First-principles data

La4Cu6MnS10 (P-1) was studied in revTPSS, where its conventional cell volume equals 397.9 Å³ and its number of formula units Z equals 1. Na2NbBr4I2 (I4/mmm, tetragonal) was studied in PBEsol, where its conventional cell volume (Z = 2) equals 571.4 Å³. Within PBEsol, tungsten aluminum nitride (W5AlN6) (P3m1, trigonal) is found to have a conventional cell volume of 136.6 Å³ and a number of formula units Z of 1. Within r²SCAN, CoF3 (R-3c) is found to have a conventional cell volume (hexagonal axes) of 288.7 Å³ and a number of formula units Z of 6. intermetallic Ca5Bi (Cmmm, orthorhombic) was studied in r²SCAN, where its conventional cell volume equals 432.7 Å³ and its number of atoms in the cell equals 12. Within r²SCAN, Ba5CuC2O2 (Pm, monoclinic) is found to have a conventional cell volume of 1753 Å³, a number of formula units Z of 6 and a volume per atom of 29.22 Å³. intermetallic SrRuSn3 (I4mm, tetragonal) was studied in PET-OMat-S (machine-learned potential), where its conventional cell volume equals 267.0 Å³, its number of formula units Z equals 2 and its volume per atom equals 26.70 Å³. chromic anhydride (Ama2, orthorhombic) was studied in r2SCAN+rVV10, where its conventional cell volume (16 atoms) equals 219.2 Å³.